Simulation summary

[r²SCAN+rVV10] Fe2NbSb in P3m1: unit cell volume (Z = 20) = 1261 Å³
[PBEsol] ε-Bi2O3 in Pccn: conventional cell volume = 350.7 Å³, number of formula units Z = 4
[r2SCAN] cubic HfV2O7 in Pa-3: unit cell volume = 698.8 Å³, number of formula units Z = 4, volume per atom = 17.47 Å³
[r2SCAN] Cs1 Na2 in Fd-3m: unit cell volume (Z = 8) = 1421 Å³, volume per atom = 59.19 Å³
[PBEsol] Ni1 Pt1 Si2 in Pmc2_1: cell volume V (Z = 2) = 106.6 Å³
[MACE-MPA-0 (machine-learned potential)] Zn3WN4 in Pmn21: conventional cell volume = 200.5 Å³, number of atoms in the cell = 16
[r²SCAN+SOC] ordered Hg0.5Cd0.5S0.5Te0.5 in P3m1: conventional cell volume (4 atoms) = 120.6 Å³
[r2SCAN] N4 Tb1 Ti1 V1 in P2_1/c: unit cell volume = 360.4 Å³, number of formula units Z = 4, volume per atom = 12.87 Å³